Compound & Symmetry & System & Theory & Result & lab value \\
\hline
cesium manganese fluoride CsMnF$_4$ & #85 & - & r²SCAN+U & shear modulus μ 20 GPa; elastic modulus 51 GPa & - \\
intermetallic AgZn$_6$Al$_2$ & #12 & - & r2SCAN & CIE L* 87; colour parameter a* -1; b* coordinate in CIELAB colour space 0.00; CIELAB chroma C* 1 & - \\
AgAuV2S4 & P-3m1 & - & HSE06 & magnitude of the largest V magnetic moment within atomic spheres 1.26 μB & - \\
silver antimony diselenide (AgSbSe$_2$) & #166 & - & r²SCAN+rVV10 & E$_f$ -0.2 eV atom⁻¹ & AgSbSe2 (Fm-3m): formation enthalpy -91 kJ/mol (298 K, EMF) \\
intermetallic Zr$_3$IrNi$_2$Zn$_3$ & #189 & - & SevenNet-l3i5 (machine-learned potential) & lowest ω$_{opt}$(Γ) (< 0 if imaginary) 77.58 cm-1 & - \\
strontium (Sr) & #225 & (110) slab, terminated by Sr over Sr & r2SCAN & E$_{vac}$ − E$_F$ 2.6 eV & Sr (Fm-3m): work function 2.74 eV (approximate, photoelectric threshold) \\
YFe4B2 & Cmmm & - & r2SCAN & imaginary part of the interband dielectric function at 0.5 eV 84; imaginary part of the interband dielectric function at 0.75 eV 84; imaginary part of the interband dielectric function at 1 eV 61; imaginary part of the interband dielectric function at 1.25 eV 33; imaginary part of the interband dielectric function at 1.5 eV 24; imaginary part of the interband dielectric function at 2 eV 18 & - \\
intermetallic CaNi$_3$ & #166 & - & r²SCAN+rVV10 & B$_0$ 121 GPa & - \\
cesium lanthanum iodide Cs$_3$LaI$_6$ & #84 & strontium on the lanthanum site (Sr$_{La}$), 1 of 4 replaced & SevenNet-0 (machine-learned potential) & ΔE$_{sub}$ 0.5 eV & - \\
manganese germanium nitride (MnGeN$_2$) & #122 & (101) slab & r2SCAN & E$_{vac}$ − E$_{VBM}$ 5.4 eV & - \\
intermetallic Y$_2$CuZn$_3$Ga$_4$ & #115 & - & r2SCAN & density of states at the Fermi level 0.32 per eV per atom & - \\
barium iridium nitride Ba$_2$IrN$_2$ & #139 & - & r2SCAN & m(Ir) 0.18 μB; m(N) 0.06 μB & - \\